Simulation summary

Calculations on Ti3S4 (space group P6_3/m, No. 176) with r2SCAN meta-GGA yield an electrical resistivity along the a axis at 300 K of 59 μΩ cm and a ρc(300 K) of 110 μΩ cm.